DFT results

crystal & symmetry & system & functional & remark & result \\
\hline
Er$_5$Si$_3$ on a Ga$_2$AsP(001) substrate & - & - & r2SCAN with HSE06 band edges & this method failed its lab check; 4f levels left out & E$_c$ − E$_F$ at the interface 0.61 eV; E$_F$ − E$_v$ at the interface 1.20 eV \\
Ga$_{11}$BiBa$_2$O$_{20}$ & Cm, #8 & - & r2SCAN shifted to the HSE06 gap + SOC & - & threshold energy for direct absorption of 1 per micrometer 4.71 eV; calculated optical absorption onset relative to E$_g$ 0.02 eV; threshold energy for direct absorption of 10 per micrometer 5.00 eV; direct absorption coefficient at 589 nm 0.00 per μm; ideal PCE at 0.5 μm absorber thickness (direct transitions only) 0.0 % \\
zinc oxide (ZnO) & P3m1, #156 & electrons & r2SCAN + SOC & - & Seebeck coefficient (1e+18 cm⁻³ doping, 300 K) -282 μV/K; Seebeck coefficient (1e+19 cm⁻³ doping, 300 K) -113 μV/K; Seebeck coefficient (1e+20 cm⁻³ doping, 300 K) -33 μV/K \\
Pb3As2O8 & C2/m & - & HSE06 hybrid DFT & - & calculated energy gap 4.47 eV \\
Ca2B2O5 & P212121 & (102) surface, ending in O (out of CaBO2) over Ca (out of CaO), BO, O (out of CaO), CaBO (out of CaBO2) and CaO2, from the bulk band edges & HSE06 hybrid DFT & - & surface ionization potential 6.51 eV \\
AlGa$_2$Mn$_6$ & C2/m, #12 & - & r2SCAN meta-GGA & - & ρ 6.233 g/cm³; mean nearest-neighbour (NN) spacing 2.612 Å; length of lattice vector a 4.998 Å; lattice constant b 13.41 Å; lattice constant c 4.361 Å; cell angle beta (conventional cell) 115.3 degrees \\
Ga$_5$InN$_5$As & P3m1, #156 & - & PET-OMAD-S (machine-learned potential) & doubtful: it includes the strain energy of another functional's geometry & heat of formation -0.41 eV/atom \\
Au6In & R-3 & - & r2SCAN meta-GGA & - & bare intraband plasma frequency ħω_p 8.24 eV; plasmonic FOM (−Re ε/Im ε) at 633 nm 2.3; solar absorptance at zero transmittance 20 %; VLT (10 nm film) 46 %; spectral width of the hyperbolic regime 0.00 eV; mean imaginary part of the interband dielectric function from 800 to 2500 nm 17 \\
zinc blende gallium arsenide & F$\bar{4}$3m, #216 & oxygen–oxygen complex ($\mathrm{O_{As}}$–$\mathrm{O_{As}}$) & r2SCAN meta-GGA & - & metastable trap level E$_t$ − E$_v$ (2+/1+) 0.28 eV \\
SmTlSe$_2$ & R$\bar{3}$m, #166 & - & r2SCAN+rVV10 & - & m$_e$* in the ab plane 0.50 mₑ; electron effective mass along c 5.8 mₑ \\
defect chalcopyrite Al$_2$HgSe$_4$ & - & lithium-on-mercury substitution, defect formation energy minimized over growth conditions & r2SCAN with HSE06 band edges & further charges may be stable & ΔE$_f$(q = +1) with the Fermi energy at the VBM 1.04 eV; ΔE$_f$(q = 0) with the Fermi energy at the VBM 0.86 eV; ΔE$_f$(q = -1) with the Fermi energy at the VBM 1.55 eV \\
AgCd2AlTe4 & I-42m & holes & r2SCAN + SOC & - & maximum PF/τ at room temperature 6.5 ×10¹⁰ W/(m K² s); maximum PF/τ at 600 K 19 ×10¹⁰ W/(m K² s); maximum PF/τ at 900 K 32 ×10¹⁰ W/(m K² s) \\
In$_2$ErKBr$_6$ & R3, #146 & - & r2SCAN+rVV10 & - & m$_e$* (DOS) 3.8 mₑ; conduction-band effective DOS at room temperature 1.9e+20 cm^-3; energy difference between the first and second conduction bands 0.12 eV; m$_h$* 3.4 mₑ; m$_h$* (DOS) 3.5 mₑ; effective density of states at the valence band edge at room temperature 1.6e+20 cm^-3 \\
SnHg$_2$SiAs$_4$ & I$\bar{4}$, #82 & - & G₀W₀@HSE06 with spin-orbit coupling & - & E$_{inv}$ (G0W0, negative for inverted bands) -0.17 eV; classification margin from one-shot GW 0.12 eV; lasting inversion energy from one-shot GW 0.00 eV \\
CrV2Te4 & C2/m & - & r2SCAN meta-GGA & - & magnitude of the Cr spin magnetic moment with spin-orbit coupling 3.52 μB; magnitude of the V spin magnetic moment with spin-orbit coupling 2.24 μB; magnitude of the Te spin magnetic moment with spin-orbit coupling 0.17 μB; net μ$_{spin}$ (SOC) 8.06 μB per formula unit \\
dinickel germanide (Ni$_2$Ge) & Pmmn, #59 & - & r2SCAN meta-GGA & - & imaginary part of the interband dielectric function at 0.5 eV 50; imaginary part of the interband dielectric function at 0.75 eV 42; imaginary part of the interband dielectric function at 1 eV 30; imaginary part of the interband dielectric function at 1.25 eV 27; imaginary part of the interband dielectric function at 1.5 eV 30; imaginary part of the interband dielectric function at 2 eV 20 \\
tungsten difluoride dioxide (WO$_2$F$_2$) & R3c, #161 & - & HSE06 hybrid DFT & - & calculated energy gap 5.07 eV \\
IrFeZr$_4$ & I422, #97 & - & r2SCAN meta-GGA & - & magnitude of the Fe spin magnetic moment with spin-orbit coupling 1.68 μB \\
TiCrO$_4$ & C2/m, #12 & - & r2SCAN+U & - & electron effective mass 4.50 mₑ \\
Mo$_3$HfS$_6$Te$_2$ & P3m1, #156 & - & rVV10 & - & frequency of the lowest Γ-point optical mode (negative values denote imaginary frequencies) 13.53 1/cm \\
PdY$_4$Te & Pnma, #62 & - & r2SCAN meta-GGA & - & net μ$_{spin}$ (SOC) 1.50 μB per formula unit \\
CoSrO$_6$Cl & P312, #149 & - & LDA+U & - & Debye temperature derived from elastic moduli 558.7 K \\
NiCo$_3$Yb$_2$Si$_4$ & C222, #21 & - & DFT-LDA & doubtful: it includes the strain energy of another functional's geometry & heat of formation -0.81 eV/atom \\
Sr7Ca2 & P-62m & - & r2SCAN meta-GGA & - & electronic DOS at the Fermi energy 1.02 per eV per atom \\